[MACE-MPA-0 (machine-learned potential)] rhombohedral ordered Si0.125Ge0.875 [R3]: unit cell volume (hexagonal axes, 24 atoms) = 508.7 Å³
[PBEsol] tetragonal lithium gallium disulfide [I-42d]: unit cell volume (16 atoms) = 315.4 Å³, volume per atom = 19.71 Å³
[PBEsol] BaAuSi3 [I4mm]: unit cell volume (Z = 2) = 199.8 Å³
[HISS] Fe2Pd3Ni3 [Pmmm] (remark: doubtful: it relaxed to a cell whose proportions differ from the given one's by over 8%): unit cell volume = 109.9 Å³, number of atoms in the cell = 8, volume per atom = 13.74 Å³
[PBEsol] monoclinic magnesium metaniobate [C2/m]: cell volume V (Z = 2) = 221.8 Å³, volume per atom = 12.32 Å³
[PBEsol] NbWV2O8 [Imm2]: cell volume (Z = 2) = 256.3 Å³
[PBE] tetragonal NpZn2Si2 (neptunium zinc silicide) [I4/mmm]: cell volume (10 atoms) = 170.8 Å³
[r²SCAN+rVV10] rhombohedral Ag3TeO3F3 [R3]: unit cell volume (hexagonal axes) = 409.8 Å³, number of atoms in the cell = 30
[r2SCAN] LiLa6Al3Se14 [P3]: cell volume V (Z = 1) = 623.5 Å³
[rev-vdW-DF2] Bi3SbS2Te4 [Cm]: unit cell volume (20 atoms) = 624.1 Å³
[r2SCAN] monoclinic intermetallic Sr2Pt2Al [C2/c]: cell volume V (Z = 4) = 475.2 Å³
[PBEsol] Ru2PtNi [Cmmm]: conventional cell volume = 105.3 Å³, number of formula units Z = 2, volume per atom = 13.16 Å³
[r²SCAN+rVV10] RbCdCl3 [P4/mmm]: cell volume V = 132.6 Å³, number of atoms in the cell = 5
[PBEsol+D3] HgCd2SSe2 [P3m1]: unit cell volume (Z = 1) = 161.8 Å³
[SevenNet-0 (machine-learned potential)] monoclinic KAuH2O2 [Pm]: conventional cell volume = 82.37 Å³, number of atoms in the cell = 6, volume per atom = 13.73 Å³
[r2SCAN] orthorhombic molybdenum(IV) oxide [Pbcn]: unit cell volume = 129.9 Å³, number of atoms in the cell = 12, volume per atom = 10.83 Å³
[PBEsol] tetragonal intermetallic TaCu2Al [P4/mmm]: volume of the conventional unit cell = 54.44 Å³, number of atoms in the cell = 4
[r2SCAN] Cs2MnRhH6 [C2/m]: volume of the conventional unit cell (20 atoms) = 358.8 Å³
[PBEsol] tetragonal Cs2SnCl3Br [I4mm]: volume of the unit cell (Z = 2) = 528.3 Å³
[MACE-MPA-0 (machine-learned potential)] hexagonal intermetallic GaPb3 [P63/mmc]: conventional cell volume = 232.2 Å³, number of atoms in the cell = 8, volume per atom = 29.03 Å³
[OFR2] AlB2-type chromium diboride: unit cell volume (Z = 1) = 23.21 Å³
[r²SCAN+D3(BJ)] monoclinic PtTeSe [P2/m]: volume of the unit cell (Z = 2) = 137.9 Å³
[r2SCAN] tetragonal intermetallic YPtAu2 [P4/mmm]: conventional cell volume = 75.99 Å³, number of atoms in the cell = 4, volume per atom = 19.00 Å³
[PBEsol] triclinic CZGeS [P1]: volume of the unit cell = 291.5 Å³, number of formula units Z = 2
[PBE] cubic chromium disilicide [Fm-3m]: unit cell volume = 182.8 Å³, number of formula units Z = 4, volume per atom = 15.23 Å³
[PBEsol] trigonal W3MoC2Si2 [P3m1]: cell volume = 101.3 Å³, number of formula units Z = 1, volume per atom = 12.66 Å³
[SevenNet-l3i5 (machine-learned potential)] CoNi2AgAl4 [Pmmm] (remark: doubtful: it relaxed to a cell whose proportions differ from the given one's by over 8%): unit cell volume (8 atoms) = 104.5 Å³
[PBEsol] Cd3ZnSe4 [R-3m]: unit cell volume (hexagonal axes) = 510.3 Å³, number of formula units Z = 3, volume per atom = 21.26 Å³
[PBEsol] monoclinic ScCu2AlO4 (scandium copper aluminum oxide) [C2/m]: unit cell volume (Z = 2) = 180.6 Å³
[PBE+D3] monoclinic In5GaAsSb5 [Cm]: cell volume V = 807.8 Å³, number of atoms in the cell = 24
[PET-OMAD-S (machine-learned potential)] trigonal Ge3C [P3m1]: unit cell volume = 146.8 Å³, number of atoms in the cell = 8
[LAK] orthorhombic In2Al3As4Sb [Imm2]: unit cell volume = 545.5 Å³, number of formula units Z = 2, volume per atom = 27.27 Å³